DFT results

film of P$\bar{3}$m1 Mg$_3$Nb$_6$O$_{11}$(01$\bar{1}$2) on Pm$\bar{3}$m BaSnO$_3$(110) | r²SCAN+rVV10 | work of interfacial separation 2.92 J/m² | shortest interatomic distance across the interface 1.90 Å | potential step due to the interface dipole -0.953 eV
film of Fm$\bar{3}$m TaN(100) on P$\bar{3}$m1 BaMg$_2$As$_2$(10$\bar{1}$1) | r²SCAN+rVV10 (remark: this method failed a lab check: work of separation) | work of interfacial separation 0.95 J/m²
film of Pm$\bar{3}$m TbHg(100) on Cmcm Ta$_3$N$_5$(110) | r²SCAN+rVV10 (remark: this method failed a lab check: work of separation) | work of interfacial separation 2.91 J/m²
film of Fm$\bar{3}$m MgS(100) on P4/nmm LiOH(001) | r²SCAN+rVV10 | work of interfacial separation 0.339 J/m² | shortest interatomic distance across the interface 2.08 Å | potential step due to the interface dipole 2.96 eV
film of P4$_2$/mnm MoO$_2$(100) on Pnma Cr$_3$C$_2$(001) | r²SCAN+rVV10 | work of interfacial separation 3.09 J/m² | shortest interatomic distance across the interface 1.77 Å | contact potential across the interface 1.48 eV
Fm-3m Cs2ZrCl6(100) on Fm-3m ScN(100) | r²SCAN+rVV10 | work of interfacial separation 0.222 J/m² | shortest interatomic distance across the interface 2.88 Å | potential step due to the interface dipole -0.799 eV
film of P2$_1$/c LaVO$_4$(001) on Ibam Ba$_2$ZnAs$_2$(110) | r²SCAN+rVV10 | work of interfacial separation 0.62 J/m² | shortest interatomic distance across the interface 2.63 Å | potential step due to the interface dipole 1.57 eV
film of I$\bar{4}$2d CuBSe$_2$(110) on R$\bar{3}$c Ba$_3$W$_2$O$_9$(01$\bar{1}$2) | r²SCAN+rVV10 | work of interfacial separation 0.61 J/m² | shortest interatomic distance across the interface 1.41 Å | potential step due to the interface dipole 2.10 eV
film of Cmcm ScGe(010) on Imma Zn$_2$SnO$_4$(001) [spinel (100)] | r²SCAN+rVV10 (remark: this method failed a lab check: work of separation) | work of interfacial separation 2.29 J/m²
film of Pnma SrZnO$_2$(101) on P6$_3$mc CdS(10$\bar{1}$0) | r²SCAN+rVV10 | work of interfacial separation 0.824 J/m² | shortest interatomic distance across the interface 2.20 Å | potential step due to the interface dipole -2.05 eV
film of Pm$\bar{3}$m SrMg(110) on Im$\bar{3}$m Nb(110), lattice match 2 | r²SCAN+rVV10 | work of interfacial separation 2.02 J/m² | shortest interatomic distance across the interface 3.03 Å | contact potential across the interface -1.73 eV
film of Fm$\bar{3}$m BaF$_2$(111) on P6$_3$/mmc MoS$_2$(0001) | r²SCAN+rVV10 | work of interfacial separation 0.27 J/m² | shortest interatomic distance across the interface 2.90 Å | potential step due to the interface dipole 0.14 eV
film of Fm$\bar{3}$m Al(111) on P6$_3$/mmc Ti$_2$AlC(0001), lattice match 2 | r²SCAN+rVV10 | work of interfacial separation 3.70 J/m² | shortest interatomic distance across the interface 2.65 Å | contact potential across the interface -0.778 eV
film of Fm$\bar{3}$m GeTe(110) on P4$_2$/nmc ZrO$_2$(100), lattice match 2 | r²SCAN+rVV10 | work of interfacial separation 0.698 J/m² | shortest interatomic distance across the interface 1.89 Å | potential step due to the interface dipole 1.48 eV
film of P6$_3$/mmc Ru(0001) on R$\bar{3}$m NaN$_3$(01$\bar{1}$2) | r²SCAN+rVV10 (remark: this method failed a lab check: work of separation) | work of interfacial separation 0.629 J/m²
Re(0001)/Al$_2$O$_3$(01$\bar{1}$2) (corundum type) stack | r²SCAN+rVV10 (remark: this method failed a lab check: a work of adhesion's change between two substrates) | work of separation (WoS) 1.63 J/m² | interfacial work of adhesion (bounded above by 2γ of the metal) 1.63 J/m² | angle of contact 119 degrees
Cccm SrGa2Te4(010) on P-3m1 BaMg2P2(0001) | r²SCAN+rVV10 | work of interfacial separation 0.47 J/m² | shortest interatomic distance across the interface 2.90 Å | potential step due to the interface dipole -0.26 eV
film of Fm$\bar{3}$m PbS(100) on C2/m Lu$_2$Si$_2$O$_7$(110) | r²SCAN+rVV10 | work of interfacial separation 0.58 J/m² | shortest interatomic distance across the interface 2.41 Å | potential step due to the interface dipole -0.80 eV
film of I4/mmm Na$_2$HgO$_2$(001) on I4/mmm Ba$_2$HfS$_4$(001) | r²SCAN+rVV10 | work of interfacial separation 0.52 J/m² | shortest interatomic distance across the interface 2.71 Å | potential step due to the interface dipole -1.13 eV
film of P$\bar{3}$m1 Ge$_2$Sb$_2$Te$_5$(0001) on P$\bar{3}$m1 SrZn$_2$As$_2$(0001) | r²SCAN+rVV10 | work of interfacial separation 0.49 J/m² | shortest interatomic distance across the interface 2.84 Å | potential step due to the interface dipole -0.58 eV
film of P4$_2$/mnm MgF$_2$(101) on C2/m Ca$_3$V$_2$O$_8$(100) | r²SCAN+rVV10 | work of interfacial separation 0.80 J/m² | shortest interatomic distance across the interface 1.93 Å | potential step due to the interface dipole -0.16 eV
film of Fm$\bar{3}$m BaS(100) on Imma SiB$_3$(100) | r²SCAN+rVV10 | work of interfacial separation 1.26 J/m² | shortest interatomic distance across the interface 1.96 Å | potential step due to the interface dipole -3.10 eV
film of Pm$\bar{3}$n W(110) on Pm$\bar{3}$m SrZrO$_3$(110) | r²SCAN+rVV10 (remark: this method failed a lab check: work of separation) | work of interfacial separation 1.94 J/m²
film of R$\bar{3}$ NaBiO$_3$(0001) on I4/mmm Sr$_3$Ti$_2$O$_7$(001) | r²SCAN+rVV10 | work of interfacial separation 0.50 J/m² | shortest interatomic distance across the interface 2.14 Å | potential step due to the interface dipole -0.88 eV
film of Pm$\bar{3}$m TiRe(100) on P6$_3$cm YInO$_3$(10$\bar{1}$0) | r²SCAN+rVV10 (remark: this method failed a lab check: work of separation) | work of interfacial separation 2.57 J/m²
Pm-3m SrTiO3(100) on F-43m GaP(100), fit 2 | r²SCAN+rVV10 | work of interfacial separation 1.34 J/m² | shortest interatomic distance across the interface 1.88 Å | potential step due to the interface dipole -0.201 eV
film of Pm$\bar{3}$m Sc$_3$InN(100) on Pm$\bar{3}$n V$_3$Sn(100) | r²SCAN+rVV10 | work of interfacial separation 2.82 J/m² | shortest interatomic distance across the interface 2.01 Å | contact potential across the interface -0.34 eV
film of P6$_3$mc BeO(11$\bar{2}$0) on R$\bar{3}$m CdCN$_2$(11$\bar{2}$0) | r²SCAN+rVV10 | work of interfacial separation 0.673 J/m² | shortest interatomic distance across the interface 1.82 Å | potential step due to the interface dipole 0.471 eV
film of I$\bar{4}$ Ti$_3$Ge(110) on P6$_3$/mmc Be(10$\bar{1}$0) | r²SCAN+rVV10 | work of interfacial separation 3.64 J/m² | shortest interatomic distance across the interface 2.34 Å | contact potential across the interface -0.83 eV
film of P2$_1$/m HfS$_3$(001) on P4$_2$/mnm GeO$_2$(110) | r²SCAN+rVV10 | work of interfacial separation 0.287 J/m² | shortest interatomic distance across the interface 2.94 Å | potential step due to the interface dipole -0.106 eV
film of Fm$\bar{3}$m NaBr(100) on R3m InSe(0001) | r²SCAN+rVV10 | work of interfacial separation 0.182 J/m² | shortest interatomic distance across the interface 3.49 Å | potential step due to the interface dipole 0.0245 eV
film of P$\bar{1}$ Te$_3$SeO$_8$(001) on P6$_3$mc AlN(10$\bar{1}$0) | r²SCAN+rVV10 | work of interfacial separation 1.62 J/m² | shortest interatomic distance across the interface 1.79 Å | potential step due to the interface dipole 0.15 eV